Simulation summary

We ran r2SCAN+D3 on copper(I) azide (space group I4$_{1}$/a) and found that its unit cell volume (32 atoms) is 376.3 Å³. We ran r2SCAN on ZnReSiO$_{2}$N$_{2}$ (space group P$\bar{4}$m2) and found that its unit cell volume (Z = 4) is 279.4 Å³. We ran PBEsol on Heusler VMn$_{2}$Al (remark: doubtful) and found that its unit cell volume (16 atoms) is 189.2 Å³. We ran OFR2 on NbZrTi$_{2}$As$_{2}$ (space group Cmcm) and found that its unit cell volume (24 atoms) is 401.9 Å³. When HgAl$_{4}$Sb$_{4}$S (space group R3m) is calculated with HSE06, the unit cell volume (hexagonal axes) is 861.0 Å³, the number of formula units Z is 3 and the volume per atom is 28.70 Å³. We ran r2SCAN on chromium phosphide (space group Pnma) and found that its unit cell volume (8 atoms) is 111.4 Å³. When Co5PtCu (space group I4mm) is calculated with r2SCAN, the unit cell volume is 164.7 Å³ and the number of formula units Z is 2. We ran GFN1-xTB (tight binding) on NiAs-type AlP (space group P63/mmc) and found that its unit cell volume (Z = 2) is 70.16 Å³. We ran PBEsol on WTiAl$_{10}$ (space group P312) and found that its unit cell volume (12 atoms) is 186.4 Å³. When Hf$_{6}$CN$_{5}$ (space group C2/m) is calculated with PET-OMat-S (machine-learned potential), the unit cell volume is 283.6 Å³ and the number of formula units Z is 2. We ran r2SCAN on KClF$_{2}$ (space group C2/m) and found that its unit cell volume (Z = 2) is 169.3 Å³. When Ta3V3SiGe2 (space group P-62m) is calculated with SevenNet-l3i5 (machine-learned potential), the unit cell volume is 136.2 Å³, the number of atoms in the cell is 9 and the volume per atom is 15.13 Å³. We ran r2SCAN+rVV10 on Ta3AsTe3 (space group P63/m) and found that its unit cell volume is 329.3 Å³ and its number of atoms in the cell is 14. We ran PET-OMAD-S (machine-learned potential) on NaCu$_{4}$Se$_{3}$ (space group P4/mmm) and found that its unit cell volume is 141.6 Å³ and its number of formula units Z is 1. We ran r2SCAN on SrLiBi (space group P6$_{3}$/mmc) and found that its unit cell volume is 177.8 Å³, its number of formula units Z is 2 and its volume per atom is 29.63 Å³. When TaMoWAl (space group I4/mmm) is calculated with r2SCAN, the unit cell volume (Z = 4) is 259.5 Å³ and the volume per atom is 16.22 Å³.